GeSe$_{4}$Sr$_{2}$ [Ama2], aluminum-on-germanium substitution, growth conditions giving the lowest defect formation energy by r²SCAN+rVV10 with HSE06 band edges => formation energy with the Fermi level at midgap 0.48 eV
kyanite (Al$_{2}$O$_{5}$Si), phosphorus-on-silicon substitution, 2i site at (0.21, 0.7, 0.07), under the growth conditions most favorable for the defect by r²SCAN with HSE06 band edges => formation energy with the Fermi level at midgap 0.48 eV
AsInS$_{3}$ [Pnma], missing arsenic atom, growth conditions giving the lowest defect formation energy by r²SCAN+rVV10 with HSE06 band edges (remark: further charges may be stable) => formation energy with the Fermi level at midgap 0.76 eV
AgAuIn$_{2}$O$_{4}$ [P$\bar{6}$m2], missing gold atom, assuming phase equilibrium with the bulk decomposition products by r²SCAN with HSE06 band edges => formation energy with the Fermi level at midgap 0.92 eV
ordered BeTe$_{0.5}$S$_{0.5}$ [I$\bar{4}$2d], phosphorus-on-sulfur substitution, growth conditions giving the lowest defect formation energy by r²SCAN with HSE06 band edges (remark: further charges may be stable) => formation energy with the Fermi level at midgap 0.17 eV
YZnAsO [P4/nmm], Mg on Y's site, in the growth that favours it most by r²SCAN with HSE06 band edges => formation energy with the Fermi level at midgap 0.63 eV
AsBaF$_{7}$ [P$\bar{1}$], potassium-on-barium substitution, growth conditions giving the lowest defect formation energy by r²SCAN with HSE06 band edges => formation energy with the Fermi level at midgap 0.02 eV
Ag$_{2}$S$_{4}$SnZn [I$\bar{4}$], missing silver atom, 2c site at fractional coordinates (0, 0.5, 0.25), growth optimized for forming this defect by r²SCAN with HSE06 band edges => formation energy with the Fermi level at midgap 0.52 eV
CsNaO$_{3}$Ti [Cmcm], missing sodium atom, growth conditions giving the lowest defect formation energy by r²SCAN with HSE06 band edges (remark: further charges may be stable) => formation energy with the Fermi level at midgap 0.21 eV
Nb3TeI7 [P3m1], Te vacancy, in equilibrium with the phases into which the crystal would decompose by r²SCAN+rVV10 with HSE06 band edges => formation energy with the Fermi level at midgap 2.47 eV
Ag2BeSiSe4 [I-4], Be on Si's site, in the growth that favours it most by r²SCAN with HSE06 band edges (remark: further charges may be stable) => formation energy with the Fermi level at midgap 0.52 eV
AlPd$_{2}$SbTi$_{2}$ [I$\bar{4}$2d], missing antimony atom, growth conditions giving the lowest defect formation energy by r²SCAN with HSE06 band edges => formation energy with the Fermi level at midgap 3.42 eV
ferroelectric LiNbO3 [R3c], Co on Li's site, in the growth that favours it most by r²SCAN with HSE06 band edges (remark: further charges may be stable) => formation energy with the Fermi level at midgap -0.96 eV
α-O$_{6}$P$_{2}$Zn, interstitial zinc, growth conditions giving the lowest defect formation energy by r²SCAN with HSE06 band edges (remark: further charges may be stable) => formation energy with the Fermi level at midgap 1.57 eV
Ruddlesden-Popper O$_{4}$SnSr$_{2}$ [I4/mmm], fluorine-on-oxygen substitution, at (0, 0, 0.16), Wyckoff 4e, for the growth condition that minimizes the defect's E$_{f}$ by r²SCAN with HSE06 band edges => formation energy with the Fermi level at midgap -0.03 eV
Cd$_{2}$MgTe$_{3}$ [Cc], cadmium-on-magnesium antisite defect, growth conditions giving the lowest defect formation energy by r²SCAN+rVV10 with HSE06 band edges => formation energy with the Fermi level at midgap -0.02 eV
CdCl$_{8}$Na$_{6}$ [Fm$\bar{3}$m], lithium-on-cadmium substitution, growth conditions giving the lowest defect formation energy by r²SCAN with HSE06 band edges => formation energy with the Fermi level at midgap 0.56 eV
ordered CdTe$_{0.75}$Se$_{0.25}$ [P$\bar{4}$3m], fluorine-on-selenium substitution, growth conditions giving the lowest defect formation energy by r²SCAN+rVV10 with HSE06 band edges => formation energy with the Fermi level at midgap 1.12 eV
rock-salt YN [Fm-3m], La on Y's site, in the growth that favours it most by r²SCAN with HSE06 band edges => formation energy with the Fermi level at midgap 0.56 eV
Zn2SnO4 [P4122], Sn on Zn's site, site 4a at 0 0.22 0, in the growth that favours it most by r²SCAN with HSE06 band edges (remark: further charges may be stable) => formation energy with the Fermi level at midgap -1.71 eV
Ge$_{2}$In$_{6}$O$_{9}$Pt [Fm$\bar{3}$m], tin-on-indium substitution, growth conditions giving the lowest defect formation energy by r²SCAN with HSE06 band edges (remark: further charges may be stable) => formation energy with the Fermi level at midgap -0.11 eV
Ba3Sb2O [Pbam], Ba vacancy, site 4g at 0.03 0.17 0, in the growth that favours it most by r²SCAN+rVV10 with HSE06 band edges (remark: further charges may be stable) => formation energy with the Fermi level at midgap 1.34 eV
AgBaSe$_{3}$Y [Cmcm], silver-on-barium antisite defect, growth conditions giving the lowest defect formation energy by r²SCAN+rVV10 with HSE06 band edges => formation energy with the Fermi level at midgap 0.47 eV
AlBaFO$_{4}$Sr$_{2}$ [I4/mcm], interstitial hydrogen, growth conditions giving the lowest defect formation energy by r²SCAN with HSE06 band edges => formation energy with the Fermi level at midgap 1.21 eV